First-principles data

compound, space group, theory, result
Ca2Zn3GaAl4, "P-4m2, No. 115", r2SCAN meta-GGA, energy above hull 49 meV/atom; cohesive energy 2.90 eV/atom; states at Fermi level 0.31 per eV per atom; unenhanced Sommerfeld coefficient 7.4 mJ/(mol K²); density 3.90 g/cm³
Sc4GeBiSe2, "P2/m, No. 10", r2SCAN meta-GGA, energy above hull 62 meV/atom; cohesive energy 4.77 eV/atom; states at Fermi level 0.30 per eV per atom; unenhanced Sommerfeld coefficient 5.68 mJ/(mol K²); density 5.76 g/cm³; formation energy with spin-orbit coupling -1.348 eV/atom